First-principles data

At the r2SCAN+rVV10 level, the Rh(111)–LaGaO₃(100) interface (remark: this method failed a lab check: a work of adhesion's change between two substrates) shows a work of separation (WoS) of 1.57 J/m², an interfacial work of adhesion (bounded above by 2γ of the metal) of 1.57 J/m² and a contact angle of 114 deg. At the r²SCAN level, monoclinic Ga₃Ni₂Sr₃ (#12) shows a spectral extent of optical hyperbolicity of 0.00 eV and an interband ε2 averaged over 800–2500 nm of 32.